First-principles data

rhombohedral MgTi2(PO4)3 (R-3c) | r²SCAN | calculated bandgap energy 0.2 eV
Y2SSeH2 (P-3m1) | PBEsol | C13 43.81 GPa | C33 179.1 GPa | C44 74.33 GPa | ν_VRH 0.191 | aggregate compressional wave velocity VP 6.026 km/s | polycrystalline transverse sound velocity 3.723 km/s
monoclinic rhodium vanadium selenide (RhVSe4) (Cm) | r2SCAN+rVV10 | real part of the dielectric constant at a wavelength of 633 nm 13 | imaginary relative permittivity (2nk) at 633 nm 15
tetragonal potassium lanthanum telluride (KLaTe4) (P4/nbm) | r2SCAN+rVV10 | Vzz(K) -0.27 ×10²¹ V/m² | EFG asymmetry parameter η at the K site 0.00 | K NQCC (absolute value) 0.396 MHz | highest-frequency K NQR line 0.198 MHz | Vzz(La) 1.81 ×10²¹ V/m² | EFG asymmetry parameter η at the La site 0.00
tetragonal intermetallic YMnGa6 (P4/mmm) | r²SCAN | maximum integrated spin magnetization within an atomic sphere 3.20 μ_B
ZnSeO4 (I-4) | r²SCAN | average QTAIM atomic volume of Zn 11.3 Å3 | average QTAIM atomic volume of Se 8.4 Å3 | average QTAIM atomic volume of O 18.4 Å3
(100) orthorhombic intermetallic SmPtAl surface (Pnma) | r²SCAN | work function Φ 2.7 eV
orthorhombic CaVO3 | r2SCAN+U | axial thermal expansivity (1/a)(da/dT) at 300 K 11.2 ppm/K | linear thermal expansion coefficient αb at 300 K -1.2 ppm/K | coefficient of thermal expansion (CTE) in the c direction at 300 K 13.8 ppm/K
1L SnS2 in contact with Y(10-10) | r2SCAN+rVV10 (remark: the sheet didn't stay whole) | work per unit area to rigidly separate the interface 11.937 J/m^2 | interfacial separation d_int -0.967 Å | work function Φ of the contact 3.433 eV | vacuum-level shift ΔE_vac upon sheet adsorption 1.567 eV
monoclinic barium strontium calcium sulfide (Ba2SrCaS4) (P2/m) | SCAN+rVV10 | enthalpy of formation -2.5 eV per atom
trigonal Rb2Cd2PAs (P3m1), lattice fixed to that of Rb2Ge2PAs | PBEsol | average nearest-neighbour interatomic distance 2.727 Å | average of the 3 shortest interatomic distances from the Cd site 2.452 Å
(10-11) trigonal ordered CdTe0.8Se0.2 surface (P3m1) | r²SCAN (remark: perhaps lowered by a distortion) | surface energy σ 0.3 J/m^2
tetragonal lanthanum iridium gallium phosphide (LaIr2GaP) (P4/nmm), (112) facet, outermost layer P, subsurface Ir | r²SCAN | shift of the outer P atoms toward the vacuum, relative to the slab midplane -0.13 Å
rhombohedral intermetallic Ti4Co3Ir (R-3m) | r²SCAN | intensity reflection coefficient at 450 nm 54 % | intensity reflection coefficient at 550 nm 50 % | intensity reflection coefficient at 633 nm 47 % | intensity reflection coefficient at 650 nm 48 %
beta-Ga2O3 (C2/m), Sn on Ga's site, site 4i at 0.34 0 0.19, in the growth that favours it most | r2SCAN with HSE06 band edges | energy of formation for net charge +1 with the electron chemical potential at the VBM -2.84 eV | energy of formation for net charge 0 with the electron chemical potential at the VBM 1.30 eV
trigonal Rb2Y2Te3S (P3m1) | r2SCAN shifted to the HSE06 gap+SOC | calculated onset–gap separation (E_onset − E_gap) 1.03 eV | photon energy hν at the 10 per micron onset of direct absorption 2.72 eV | α_dir(589 nm) 0.00 per μm | ideal PCE at 0.5 μm absorber thickness (direct transitions only) 6.3 %
Hf2Ti4Al3C3 (C2/c) | r²SCAN | occupation n_5d per Hf atom 2.9 | occupation n_3d per Ti atom 2.8 | mean energy of the filled titanium 3d states measured from the Fermi level -2.34 eV | occupation n_3p per Al atom 2.5 | mean energy of the filled aluminum 3p states measured from the Fermi level -2.92 eV | occupation n_2p per C atom 3.3
MgGeN2(010)/Bi2GeO5(100) interface | r2SCAN+rVV10 with HSE06 band edges | valence band offset Ev(film) − Ev(substrate) 0.610 eV | conduction band offset Ec(film) − Ec(substrate) 1.24 eV
trigonal calcium cadmium arsenide (CaCd2As2) (P-3m1), electrons in the conduction band | HSE06+SOC | Seebeck coefficient (1e+18 cm⁻³ doping, 900 K) -380 uV/K | Seebeck coefficient (1e+19 cm⁻³ doping, 900 K) -212 uV/K | Seebeck coefficient (1e+20 cm⁻³ doping, 900 K) -120 uV/K
trigonal ruthenium silver fluoride (RuAgF6) (P-31c), pressurized to 20 GPa | HSE06 | maximum site-projected spin moment 1.773 μ_B
cubic vanadium gallium arsenide (V6GaAs) (Pm-3) | r2SCAN+rVV10 | enthalpy of formation -0.4 eV per atom
monoclinic sodium neodymium osmium oxide (NaNd2OsO6) (P21/c) | HSE06 (remark: 4f levels left out) | calculated bandgap energy 2.7 eV
AlSi8As (Pmn21) | HSE06 | minimum vertical separation between the two lowest conduction bands near the CBM (HSE06, up to 5 eV) 0.00 eV
tetragonal lutetium gallium aluminum nitride (Lu2GaAl2N5) (I-4m2) | PBEsol | wavenumber of the lowest-lying optical phonon at the Brillouin zone centre (negative if imaginary) 60.31 cm^-1 | average high-frequency dielectric constant 6.151 | zero-frequency electronic refractive index (directional average) 2.480 | linear birefringence (e-ray index minus o-ray index) 0.031